First-principles data

Crystal & Symmetry & Case & Method & Remark & Result \\
\hline
NbSeCl$_3$ & P2/c, No. 13 & V$_\text{Cl}$, 4g (0.36, 0.29, 0.07) & HSE06 & - & (+1/0) donor level above the valence band 0.64 eV; (+1/0) donor level below the conduction band 1.17 eV \\
AlHg$_2$AgTe$_4$ & I-42m, No. 121 & F$_\text{Te}$, defect formation energy minimized over growth conditions & r2SCAN+rVV10 with HSE06 band edges & - & formation energy in the +1 charge state with the Fermi level at the valence band maximum 1.11 eV; formation energy in the -1 charge state with the Fermi level at the valence band maximum 2.21 eV; formation energy in the -2 charge state with the Fermi level at the valence band maximum 3.65 eV; formation energy in the -3 charge state with the Fermi level at the valence band maximum 4.82 eV \\
amorphous gallium-germanium-selenium (5 at.% Ga, 25 at.% Ge and 70 at.% Se) & - & - & r2SCAN+rVV10 & a learned potential made the glass; this method failed its lab check; its conductivities tend to be low & thermal conductivity (Allen-Feldman, 300 K) 0.150 W/m-K; thermal diffusivity coefficient at 300 K 0.118 mm²/s \\
GaBa$_2$AsO & P2$_1$/m, No. 11 & - & r2SCAN+rVV10 & - & C11 73.0 GPa; C12 24.9 GPa; C13 30.0 GPa; C22 79.3 GPa; C23 42.2 GPa; C33 73.7 GPa \\
Mo$_6$AgSe$_4$S$_4$ & P1, No. 1 & - & r²SCAN & - & mean atoms-in-molecules (AIM) charge on Ag 0.47 e; mean atoms-in-molecules (AIM) charge on Mo 0.96 e; mean atoms-in-molecules (AIM) charge on Se -0.67 e; mean atoms-in-molecules (AIM) charge on S -0.89 e \\
C$_{20}$H$_8$F$_{12}$N$_2$O$_8$Ru$_2$ & P-1, No. 2 & - & r2SCAN+rVV10 & - & C11 18.1 GPa; C12 10.0 GPa; C13 7.3 GPa; C22 17.0 GPa; C23 10.4 GPa; C33 40.3 GPa \\
Cd$_4$Se$_3$S & Pmn2$_1$, No. 31 & N$_\text{S}$ & HSE06 & further charges may be stable & (0/−1) acceptor level above the valence band 0.34 eV; (0/−1) acceptor level below the conduction band 1.38 eV \\
Sr3Rh(CN)3 & P63/m & (21-30) surface & r²SCAN & - & surface formation energy 0.63 J m⁻² \\
MoMnSr$_2$O$_6$ & C2/c, No. 15 & - & r2SCAN+U & - & splitting between the top valence band and the next same-spin band 0.00 eV \\
CdLaSi$_2$ & P-3m1, No. 164 & - & PET-MAD-S 1.6 (machine-learned potential) & - & lowest zone-centre optic mode frequency (negative when imaginary) 50.75 1/cm \\
ZnCd$_2$CaTe$_4$ & R3m, No. 160 & - & PBEsol & doubtful & average ε$_∞$ 7.741; static refractive index n(0) averaged over directions 2.782 \\
NpHIBr & R3m, No. 160 & - & HSE06 & - & calculated smallest direct band-gap energy E$_g$,dir 3.28 eV \\
Pt$_6$ZrHf & P6$_3$/mmc, No. 194 & - & r²SCAN & - & C11 408 GPa; C12 172 GPa; C13 159 GPa; C33 418 GPa; C44 96.5 GPa \\
indium(101) contact to single-layer zirconium diselenide & - & - & r2SCAN+rVV10 & - & unrelaxed separation energy per unit area 0.546 J m⁻²; interface distance d 2.984 Å; contact work function 3.930 eV; sheet-induced vacuum level shift 1.118 eV \\
SnAu$_5$ & Cmmm, No. 65 & - & r²SCAN & - & imaginary part of the dielectric constant due to interband transitions at 0.5 eV 87; imaginary part of the dielectric constant due to interband transitions at 0.75 eV 47; imaginary part of the dielectric constant due to interband transitions at 1 eV 50; imaginary part of the dielectric constant due to interband transitions at 1.25 eV 29; imaginary part of the dielectric constant due to interband transitions at 1.5 eV 20; imaginary part of the dielectric constant due to interband transitions at 2 eV 13 \\
In3Ga5As8 & P1 & neutral As vacancy (site 8 of 8), 32-atom cell, from the pure elements & SG4 & doubtful: it includes the strain energy of another functional's geometry & formation enthalpy 2.52 eV \\